With DFT (LDA), we obtain for CsCl-type CuZr a conventional cell volume of 32.68 Å³ and a number of formula units Z of 1.
With DFT-PBEsol, we obtain for SnGeSiC7 (Cm) a conventional cell volume of 190.5 Å³, a number of formula units Z of 2 and a volume per atom of 9.525 Å³.
Calculations on CaMgAsCl (Pmm2) with DFT-r2SCAN yield a conventional cell volume (Z = 1) of 97.35 Å³.
With DFT-r2SCAN, we obtain for Sr₂Mg₄InSn₃ (P4̄m2) a conventional cell volume (Z = 1) of 278.2 Å³.
With DFT-HSE06, we obtain for NaCaSbCl₆ (P312) a conventional cell volume of 259.0 Å³ and a number of formula units Z of 1.
Calculations on C3Si5 (Amm2) with PET-MAD-S 1.6 (machine-learned potential) (remark: doubtful: it relaxed to a cell whose proportions differ from the given one's by over 8%) yield a conventional cell volume of 200.1 Å³, a number of atoms in the cell of 16 and a volume per atom of 12.51 Å³.
With PBE+U, we obtain for Gd₃Ir₄As₄ (I4̄3m) a conventional cell volume of 455.8 Å³ and a number of atoms in the cell of 22.
With PET-OMat-S (machine-learned potential), we obtain for SnCuGe (F4̄3m) a conventional cell volume (Z = 4) of 241.4 Å³.
With DFT-r2SCAN, we obtain for Pb₂Zr₃O₈ (C2/m) a conventional cell volume of 416.3 Å³ and a number of atoms in the cell of 26.
Calculations on NiFe (Pmma) with PET-OMat-S (machine-learned potential) yield a conventional cell volume of 44.84 Å³, a number of atoms in the cell of 4 and a volume per atom of 11.21 Å³.
With PET-OMat-S (machine-learned potential), we obtain for Cu₃Sn₂Sb₂ (Cm) a conventional cell volume (Z = 2) of 289.2 Å³.
With DFT-PBEsol, we obtain for In₂BiP (P4mm) a conventional cell volume of 102.1 Å³ and a number of formula units Z of 1.
Calculations on Ba₃LaO₄ (I4/mmm) with SevenNet-l3i5 (machine-learned potential) yield a conventional cell volume (Z = 2) of 342.0 Å³ and a volume per atom of 21.37 Å³.
Calculations on In₅As₂Sb₃ (C2/m) with MACE-MPA-0 (machine-learned potential) yield a conventional cell volume of 531.1 Å³, a number of formula units Z of 2 and a volume per atom of 26.56 Å³.
With r2SCAN+rVV10, we obtain for Pb₄ZnS₅ (I4̄m2) a conventional cell volume of 617.1 Å³, a number of atoms in the cell of 20 and a volume per atom of 30.86 Å³.
With DFT-r2SCAN, we obtain for Lu3Ag4Sn4 (Immm) a conventional cell volume (Z = 2) of 494.6 Å³ and a volume per atom of 22.48 Å³.
With DFT-HSE06, we obtain for KInTe₂ (I4/mcm) a conventional cell volume of 567.0 Å³ and a number of formula units Z of 4.
With SevenNet-l3i5 (machine-learned potential), we obtain for β-Ga₂O₃ a conventional cell volume of 219.1 Å³ and a number of formula units Z of 4.
Calculations on RaCd2P2 (P-3m1) with DFT-r2SCAN yield a conventional cell volume of 134.1 Å³ and a number of formula units Z of 1.
With SevenNet-0 (machine-learned potential), we obtain for Pd₃Ge (I4/mcm) a conventional cell volume (Z = 4) of 246.4 Å³ and a volume per atom of 15.40 Å³.
Calculations on Na₂InAlSe₄ (I4̄) with WC yield a conventional cell volume of 447.9 Å³, a number of formula units Z of 2 and a volume per atom of 27.99 Å³.
With r2SCAN+D4, we obtain for ZrTe₅ (Cmcm) a conventional cell volume of 825.1 Å³, a number of atoms in the cell of 24 and a volume per atom of 34.38 Å³.
Calculations on YNi12B6 (Cmc21) with DFT-r2SCAN yield a conventional cell volume of 753.9 Å³ and a number of formula units Z of 4.
With OFR2, we obtain for W₂RuPt₂Si₄ (P3m1) a conventional cell volume (9 atoms) of 147.2 Å³ and a volume per atom of 16.36 Å³.
With r2SCAN+U, we obtain for NiMnTeO6 (P42nm) a conventional cell volume of 185.0 Å³, a number of formula units Z of 2 and a volume per atom of 10.28 Å³.
Calculations on Ca₂Bi₂O₇ (P1̄) with DFT-PBEsol yield a conventional cell volume (Z = 2) of 349.7 Å³.
With GAM, we obtain for Pd5AgTe (P4/mmm) a conventional cell volume of 128.3 Å³ and a number of atoms in the cell of 7.
With DFT-r2SCAN, we obtain for Hg₄OF₆ (P6₃mc) a conventional cell volume (22 atoms) of 315.7 Å³ and a volume per atom of 14.35 Å³.
With MS2, we obtain for cubic diamond (C) a conventional cell volume (8 atoms) of 44.77 Å³.
With DFT-HSE06, we obtain for NaBa2LaSi2O8 (P-3m1) a conventional cell volume of 196.7 Å³ and a number of atoms in the cell of 14.
With DFT-r2SCAN, we obtain for ScCo3C (Pm-3m) a conventional cell volume of 56.30 Å³, a number of formula units Z of 1 and a volume per atom of 11.26 Å³.
With r2SCAN+U, we obtain for Sr₂MnInO₅ (Ima2) a conventional cell volume (Z = 4) of 537.8 Å³ and a volume per atom of 14.94 Å³.